Computed values

Crystal, Symmetry, Method, Highest thickness-shear piezoelectric coupling K² [%], "Maximum effective transverse piezoelectric coefficient e31,f [C m⁻²]", Maximum piezoelectric energy-harvesting figure of merit (FOM) [GPa]
O7SrTi2Zn2, "Imm2, No. 44", DFT (r2SCAN), 9.5, 1.33, 15.8
Ca3In2O6, Pmc21, DFT (r2SCAN), 2.1, 0.51, 1.5
sulvanite-type Cu3Te4V, -, r²SCAN+rVV10 and r²SCAN, 0.8, 0.14, 0.2
GeO5Sn3, "P2_1, No. 4", DFT (r2SCAN), 5.2, 0.85, 1.9
F6NiSnZn, "P312, No. 149", r²SCAN+U and HSE06, 4.1, 0.62, 2.6
Be2SSe, "P-4m2, No. 115", DFT (r2SCAN), 1.3, 0.26, 1.1
BaMn4O12Sr3, "P-6m2, No. 187", r²SCAN+U and HSE06, 0.1, 0.17, 0.2
Er3GaS6, "Cmc2_1, No. 36", DFT (r2SCAN), 0.3, 0.24, 0.5
HfMgO3, "R3c, No. 161", DFT (r2SCAN), 2.8, 0.91, 5.7
CaZn3F8, Cm, DFT (r2SCAN), 3.4, 0.38, 2.1
AgAlMg2Se4, "I-42m, No. 121", r²SCAN+rVV10 and r²SCAN, 3.5, 0.25, 1.0
suolunite (Ca2Si2O5(OH)2·H2O), Fdd2, DFT (r2SCAN), 1.3, 0.18, 0.51
CaIn2O6Zr, "R3, No. 146", DFT (r2SCAN), 1.4, 0.60, 3.0